TiV2O7 (Pa-3), interstitial He by DFT (r2SCAN) -> binding energy for single-He insertion -0.15 eV, relaxation volume of one He interstitial -12.6 Å3, net spin moment change of the simulation cell after inserting one helium atom 0.00 μ_B
AcBa2SF5 (P4/nmm), interstitial helium (He_{i}) by SCAN (remark: in a cell of 36 atoms) -> binding energy for single-He insertion -0.10 eV, relaxation volume of one He interstitial 1.4 Å3